First-principles data

Calculations on manganese thiogallate (space group P-42m, #111) with DFT (r2SCAN) yield a distance to the next valence band of its spin of 0.00 eV.
Calculations on magnesium iron oxide (Mg4FeO5) (space group P-1, #2) with r2SCAN+U yield a distance to the next valence band of its spin of 0.03 eV.
Calculations on rubidium lead rhodium chloride (Rb2PbRhCl8) (space group P-1, #2) with r2SCAN+rVV10 yield a distance to the next valence band of its spin of 0.18 eV.
Calculations on CoH2Na2O6P2 (space group P212121, #19) with r2SCAN+U yield a distance to the next valence band of its spin of 0.00 eV.
Calculations on potassium yttrium uranium selenide (K2Y2USe6) (space group C2/m, #12) with r2SCAN+rVV10 yield a distance to the next valence band of its spin of 0.00 eV.
Calculations on Gd3NbO7 (space group Pnma) with DFT (r2SCAN) yield a distance to the next valence band of its spin of 0.09 eV.
With DFT (r2SCAN), we obtain for lithium scandium ruthenium oxide (LiSc2RuO6) (space group P21/c, #14) a distance to the next valence band of its spin of 0.04 eV.
Calculations on Br2I4NbTl2 (space group C2/m, #12) with r2SCAN+rVV10 yield a distance to the next valence band of its spin of 0.92 eV.
With r2SCAN+U, we obtain for calcium lanthanum vanadium oxide (CaLaV2O6) (space group Pm, #6) a distance to the next valence band of its spin of 0.29 eV.
Calculations on Li3O8P2V (space group P-1, #2) with r2SCAN+U yield a distance to the next valence band of its spin of 0.23 eV.
Calculations on potassium gadolinium palladium oxide (KGdPdO3) (space group C2/m, #12) with DFT (r2SCAN) yield a distance to the next valence band of its spin of 0.01 eV.
Calculations on SrRu2O6 (space group P-31m) with DFT (r2SCAN) yield a distance to the next valence band of its spin of 0.00 eV.
With r2SCAN+U, we obtain for nickel titanium fluoride (NiTiF6) (space group R-3, #148) a distance to the next valence band of its spin of 0.00 eV.
With r2SCAN+U+rVV10, we obtain for lithium manganese indium bromide (LiMnIn2Br5) (space group Cmc21, #36) a distance to the next valence band of its spin of 0.40 eV.
With r2SCAN+U, we obtain for vanadium(III) oxide (space group P21/c, #14) a distance to the next valence band of its spin of 0.00 eV.
With r2SCAN+rVV10, we obtain for cesium palladium chloride (CsPdCl3) (space group Pm-3m, #221) a distance to the next valence band of its spin of 0.00 eV.